LaTi2BiO6 (R32, #155) / r2SCAN meta-GGA / unit cell volume (hexagonal axes, 30 atoms) 366.8 Å³